Simulation summary

Calculations on Li2UF6 (P-31m) with r2SCAN+U yield a formation energy from the elements of -3.64 eV per atom. With r²SCAN, we obtain for rhombohedral TlBiS$_{2}$ (R-3m, No. 166) a formation energy from the elements of -0.49 eV per atom.